Simulation summary

| Compound | Space group | Theory | Remark | Result | experiment |
|---|---|---|---|---|---|
| Ni₃Zn₄ | P6₃/m, no. 176 | r2SCAN | - | stiffness coefficient c11 226 GPa; stiffness coefficient c12 122 GPa; stiffness coefficient c13 96.0 GPa; stiffness coefficient c33 284 GPa; stiffness coefficient c44 54.5 GPa | - |
| MnRhSnO₆ | P4₂nm, no. 102 | r2SCAN+U | - | stiffness coefficient c11 281 GPa; stiffness coefficient c12 211 GPa; stiffness coefficient c13 164 GPa; stiffness coefficient c33 455 GPa; stiffness coefficient c44 97.1 GPa; stiffness coefficient c66 218 GPa | - |
| BaLa₃Ti₄O₁₂ | P1, no. 1 | r2SCAN+U | - | stiffness coefficient c44 86.3 GPa; stiffness coefficient c55 65.2 GPa; stiffness coefficient c66 82.3 GPa; stiffness coefficient c14 -2.0 GPa; stiffness coefficient c15 -0.9 GPa; stiffness coefficient c16 -6.3 GPa | - |
| La₂Cu₃Zn₄Al | P4̄m2, no. 115 | r2SCAN | - | stiffness coefficient c11 108 GPa; stiffness coefficient c12 58.4 GPa; stiffness coefficient c13 77.2 GPa; stiffness coefficient c33 96.4 GPa; stiffness coefficient c44 35.1 GPa; stiffness coefficient c66 0.4 GPa | - |
| CsAuBr₆ | P1̄, no. 2 | r2SCAN+rVV10 | - | stiffness coefficient c11 14.7 GPa; stiffness coefficient c12 8.0 GPa; stiffness coefficient c13 14.2 GPa; stiffness coefficient c22 21.4 GPa; stiffness coefficient c23 9.5 GPa; stiffness coefficient c33 25.6 GPa | - |
| NbIrCuIn | F4̄3m, no. 216 | r2SCAN | - | stiffness coefficient c11 202 GPa; stiffness coefficient c12 194 GPa; stiffness coefficient c44 85.7 GPa | - |
| Mn(C₃H₆O)₂(SCN)₂ | P1̄, no. 2 | r2SCAN+rVV10 | - | stiffness coefficient c44 3.3 GPa; stiffness coefficient c55 5.5 GPa; stiffness coefficient c66 4.3 GPa; stiffness coefficient c14 0.7 GPa; stiffness coefficient c15 -2.0 GPa; stiffness coefficient c16 -2.9 GPa | - |
| C₁₆H₁₀Cl₄O₆Zn | P1̄, no. 2 | r2SCAN+rVV10 | - | stiffness coefficient c44 7.1 GPa; stiffness coefficient c55 8.0 GPa; stiffness coefficient c66 6.1 GPa; stiffness coefficient c14 -1.5 GPa; stiffness coefficient c15 -3.1 GPa; stiffness coefficient c16 -0.6 GPa | - |
| Y₃In₃ZrSe₈ | R3̄m, no. 166 | r2SCAN+rVV10 | - | stiffness coefficient c11 78.9 GPa; stiffness coefficient c12 18.9 GPa; stiffness coefficient c13 19.0 GPa; stiffness coefficient c33 61.6 GPa; stiffness coefficient c44 23.7 GPa; stiffness coefficient c14 -8.3 GPa | - |
| KAuC2 | P4/mmm | r2SCAN | - | stiffness coefficient c11 29.5 GPa; stiffness coefficient c12 15.6 GPa; stiffness coefficient c13 1.1 GPa; stiffness coefficient c33 433 GPa; stiffness coefficient c44 1.4 GPa; stiffness coefficient c66 16.9 GPa | - |
| Ba₅Ga₄Te₄S₇ | Imm2, no. 44 | r2SCAN+rVV10 | - | stiffness coefficient c44 9.7 GPa; stiffness coefficient c55 21.0 GPa; stiffness coefficient c66 30.4 GPa | - |
| Sr(NH₂)₂ | P2₁/c, no. 14 | r2SCAN | - | stiffness coefficient c46 14.3 GPa | - |
| KV₃O₈ | P2₁/m, no. 11 | r2SCAN | - | stiffness coefficient c11 95.0 GPa; stiffness coefficient c12 27.4 GPa; stiffness coefficient c13 11.2 GPa; stiffness coefficient c22 67.8 GPa; stiffness coefficient c23 2.9 GPa; stiffness coefficient c33 58.7 GPa | - |
| C₁₁H₁₅N₅S | P1̄, no. 2 | r2SCAN+rVV10 | - | stiffness coefficient c44 4.9 GPa; stiffness coefficient c55 4.6 GPa; stiffness coefficient c66 8.6 GPa; stiffness coefficient c14 2.3 GPa; stiffness coefficient c15 2.1 GPa; stiffness coefficient c16 -1.2 GPa | - |
| KCeP₄O₁₂ | P2₁, no. 4 | r2SCAN+U | - | stiffness coefficient c11 81.6 GPa; stiffness coefficient c12 15.4 GPa; stiffness coefficient c13 35.3 GPa; stiffness coefficient c22 85.4 GPa; stiffness coefficient c23 27.9 GPa; stiffness coefficient c33 92.3 GPa | - |
| C₂₃H₃₂N₄ | P1, no. 1 | r2SCAN+rVV10 | - | stiffness coefficient c44 8.3 GPa; stiffness coefficient c55 5.9 GPa; stiffness coefficient c66 6.0 GPa; stiffness coefficient c14 1.7 GPa; stiffness coefficient c15 -2.9 GPa; stiffness coefficient c16 -0.6 GPa | - |
| La₂MnC₂ | C2/m, no. 12 | r2SCAN | - | stiffness coefficient c44 28.0 GPa; stiffness coefficient c55 31.4 GPa; stiffness coefficient c66 29.9 GPa; stiffness coefficient c15 -8.1 GPa; stiffness coefficient c25 -18.0 GPa; stiffness coefficient c35 4.9 GPa | - |
| CaTi₂Bi₂O | P4/mmm, no. 123 | r2SCAN | elastically unstable | stiffness coefficient c11 144 GPa; stiffness coefficient c12 64.7 GPa; stiffness coefficient c13 40.1 GPa; stiffness coefficient c33 88.8 GPa; stiffness coefficient c44 -2.3 GPa; stiffness coefficient c66 36.1 GPa | - |
| VBAsO | P4/nmm, no. 129 | r2SCAN | elastically unstable | stiffness coefficient c11 135 GPa; stiffness coefficient c12 94.3 GPa; stiffness coefficient c13 18.8 GPa; stiffness coefficient c33 65.4 GPa; stiffness coefficient c44 -16.2 GPa; stiffness coefficient c66 43.3 GPa | - |
| In₂S₃ | I4₁md, no. 109 | r2SCAN+rVV10 and r2SCAN | - | stiffness coefficient c11 50.2 GPa; stiffness coefficient c12 8.6 GPa; stiffness coefficient c13 9.8 GPa; stiffness coefficient c33 38.0 GPa; stiffness coefficient c44 13.3 GPa; stiffness coefficient c66 4.1 GPa | - |
| HfZnGe | I4/mmm, no. 139 | r2SCAN | - | stiffness coefficient c11 203 GPa; stiffness coefficient c12 98.2 GPa; stiffness coefficient c13 63.5 GPa; stiffness coefficient c33 252 GPa; stiffness coefficient c44 37.2 GPa; stiffness coefficient c66 111 GPa | - |
| rock salt CaO | Fm3̄m, no. 225 | r2SCAN | - | stiffness coefficient c11 232 GPa; stiffness coefficient c12 59.6 GPa; stiffness coefficient c44 79.4 GPa | C11 = 226.2 GPa (B1, single crystal, 295 K), C12 = 60 GPa (lime, single crystal, 298 K), C44 = 80.6 GPa (lime, single crystal, 298 K) |
| MnFeNi₄ | C2/m, no. 12 | r2SCAN | - | stiffness coefficient c11 283 GPa; stiffness coefficient c12 177 GPa; stiffness coefficient c13 92.2 GPa; stiffness coefficient c22 238 GPa; stiffness coefficient c23 168 GPa; stiffness coefficient c33 269 GPa | - |
| SrP₆N₁₂H₄ | Fmm2, no. 42 | r2SCAN | - | stiffness coefficient c11 203 GPa; stiffness coefficient c12 50.7 GPa; stiffness coefficient c13 63.2 GPa; stiffness coefficient c22 163 GPa; stiffness coefficient c23 45.2 GPa; stiffness coefficient c33 241 GPa | - |
| Ca₄Cu₂Ag₅ | P2/m, no. 10 | r2SCAN | - | stiffness coefficient c44 25.4 GPa; stiffness coefficient c55 16.1 GPa; stiffness coefficient c66 25.0 GPa; stiffness coefficient c15 -8.1 GPa; stiffness coefficient c25 -1.1 GPa; stiffness coefficient c35 -0.4 GPa | - |
| NiPdCu4 | P4/mmm | r2SCAN | - | stiffness coefficient c11 195 GPa; stiffness coefficient c12 161 GPa; stiffness coefficient c13 175 GPa; stiffness coefficient c33 180 GPa; stiffness coefficient c44 117 GPa; stiffness coefficient c66 112 GPa | - |
| HgNiF₆ | R3̄, no. 148 | r2SCAN+U | - | stiffness coefficient c15 14.6 GPa | - |
| Y₂MgIrO₆ | P2₁/c, no. 14 | r2SCAN | - | stiffness coefficient c46 -3.7 GPa | - |
| SrSn₂Sb | P4/mmm, no. 123 | r2SCAN+rVV10 | - | stiffness coefficient c11 75.0 GPa; stiffness coefficient c12 42.8 GPa; stiffness coefficient c13 34.3 GPa; stiffness coefficient c33 61.1 GPa; stiffness coefficient c44 18.6 GPa; stiffness coefficient c66 39.9 GPa | - |
| Cs₃SmP₂S₈ | P2₁/c, no. 14 | r2SCAN+rVV10 | - | stiffness coefficient c44 7.8 GPa; stiffness coefficient c55 7.5 GPa; stiffness coefficient c66 10.2 GPa; stiffness coefficient c15 -1.2 GPa; stiffness coefficient c25 -1.3 GPa; stiffness coefficient c35 0.1 GPa | - |
| C11H11N3O2S | P-1 | r2SCAN+rVV10 | - | stiffness coefficient c24 -0.5 GPa; stiffness coefficient c25 1.2 GPa; stiffness coefficient c26 -3.8 GPa; stiffness coefficient c34 0.1 GPa; stiffness coefficient c35 3.0 GPa; stiffness coefficient c36 1.9 GPa | - |
| MnGa₂SbO₈ | Cmmm, no. 65 | r2SCAN+U | - | stiffness coefficient c11 484 GPa; stiffness coefficient c12 42.3 GPa; stiffness coefficient c13 119 GPa; stiffness coefficient c22 343 GPa; stiffness coefficient c23 156 GPa; stiffness coefficient c33 461 GPa | - |